- Mg5SSe4 (space group I4/mmm, No. 139), +0.75% biaxial strain in the (001) plane: HSE06 calculated smallest direct gap 2.927 eV
- FrKNaSb (space group P-3m1, No. 164): HSE06 cell volume per atom 44.3 Å³/atom
- MgSnP2 (space group I-42d, No. 122), free carriers (electrons): r2SCAN+SOC maximum PF/τ at 300 K 23 ×10¹⁰ W/(m K² s), maximum PF/τ at 600 K 68 ×10¹⁰ W/(m K² s), maximum PF/τ at 900 K 100 ×10¹⁰ W/(m K² s)
- Cs3RbS2 (space group P-4m2, No. 115): HSE06 calculated smallest direct gap 2.839 eV, directional harmonic mean hole mass ⟨1/m_h*⟩⁻¹ 2.127 m_0
- K2CdGeTe4 (space group I-42m, No. 121): HSE06 cell volume per atom 34.4 Å³/atom
- Li2PbSnS2Se2 (space group C2, No. 5), neutral interstitial H (H(i)), 32-atom cell, from the pure elements: HSE06 (remark: doubtful: it includes the strain energy of another functional's geometry) formation energy E_f 1.64 eV
- a-Si25.8Y9.1O65.2: r2SCAN+rVV10 (remark: a learned potential made the glass; this method failed its lab check; its conductivities tend to be low) Allen-Feldman thermal conductivity at 600 K 0.895 W m-1 K-1
- Cd2PbSiAs4 (space group I-4, No. 82): r2SCAN+rVV10 energy offset between the first and second valence bands 0.00 eV
- PbCd2SSe2 (space group P-3m1, No. 164), on the lattice of PbSn2SSe2: TM calculated smallest direct gap 0.951 eV
- Sr3Y2PuN6 (space group C2/m, No. 12): r2SCAN shifted to the HSE06 gap calculated onset–gap separation (E_onset − E_gap) 0.24 eV, optical absorption edge at 10 μm⁻¹ (direct transitions only) 1.89 eV, α_direct at λ = 589 nm 6.2 per μm, ideal solar cell efficiency for a 0.5 μm thick absorber with direct absorption only 24.7 %
- Y2NiRu (space group Amm2, No. 38): r2SCAN unscreened free-electron (Drude) plasma energy 2.38 eV, minimum unscreened plasma energy over polarizations 2.17 eV, lowest plasmon energy ħω_pl 9.59 eV, total solar absorptance of an opaque surface 41 %, light transmittance τ_v of a 10 nm layer 20 %, hyperbolic bandwidth 0.00 eV
- MoIrP (space group Pnma, No. 62): r2SCAN elastic constant C44 130 GPa, elastic constant C55 119 GPa, elastic constant C66 182 GPa
- Ta2Ru3 (space group C2/m, No. 12): r2SCAN cell volume per atom 15.4 Å³/atom
- Au4In2SnSb (space group I4/mmm, No. 139), Pb substituting for Sn (PbSn), 1 in 4: r2SCAN a-axis lattice constant 5.679 Å, c 11.48 Å, ⟨d⟩ from the doped site to its 6 NNs 2.922 Å, volume change per atom 0.690 %
- SrCaPtAl (space group R3m, No. 160): AM05 N(E) within ~0.2 eV of E_F 0.767 states/eV per atom, mean Fermi speed 4.326 10⁵ m/s, isotropically averaged Drude plasma energy 4.273 eV, ab-plane unscreened plasma frequency 4.604 eV, c-axis unscreened plasma energy 3.519 eV, direction-averaged ρλ 15.43 10⁻¹⁶ Ω m²
- Li4CrW2SbO12 (space group P1, No. 1): HSE06 calculated electronic band gap E_g with SOC included 2.74 eV